Computed values

- Hf₂Zr₃VN₆ [P6̄2m]: HSEsol (remark: another spin order may be lower) magnetic moment 0.89 μB per formula unit
- Cd₄Se₃S [Pmn2₁]: HSE06+D3 magnetic moment 0.00 μB per formula unit
- spinel manganese dioxide: vdW-DF2 (remark: not the ground state) magnetic moment 3.0 μB per formula unit
- orthorhombic Sr2Ge [Pnma]: r2SCAN magnetic moment 0.00 μB per formula unit
- Y₅ZrN₄F₄ [P2/m]: r²SCAN+D4 magnetic moment 0.00 μB per formula unit
- CaGeTe₂ [R3̄m]: r²SCAN+rVV10 magnetic moment 0.00 μB per formula unit
- CuRuBr₆ [C2/m]: LDA (remark: other calculations of this phase find no net moment) magnetic moment 1.03 μB per formula unit
- W₂RhB₂ [Cmmm]: r2SCAN magnetic moment 0.00 μB per formula unit